First-principles data

[r²SCAN] Co2CrAl (Fm-3m): Co 3d partial density of states at the Fermi level per eV per Co atom = 0.34, Cr 3d partial density of states at the Fermi level per eV per Cr atom = 1.26, Al 3p partial density of states at the Fermi level per eV per Al atom = 0.090
[r2SCAN+U+rVV10 and HSE06] cesium tetrachlorocobaltate(II) (Pnma): frequency ω of the strongest infrared-active mode = 320 cm^-1, intensity of the strongest IR band = 131 km/mol, infrared intensity sum = 638 km/mol, highest polar LO phonon frequency = 338 cm^-1
[r²SCAN] As1 La1 N1 Ru1 (P4/nmm): plasma energy = 3.22 eV, rms Fermi velocity ⟨v_F²⟩^(1/2) = 4.72 ×10⁵ m/s, interconnect figure of merit ρλ = 22.9 ×10⁻¹⁶ Ω m², minimum plasma frequency = 2.99 eV, ω_p,max = 3.33 eV, ρλ product along the best axis = 20.9 ×10⁻¹⁶ Ω m²
[r2SCAN+rVV10] HfS2 (P63/mmc): computed E_gap = 0.4 eV; vs experiment: HfS2 (P-3m1): band gap = 1.9 eV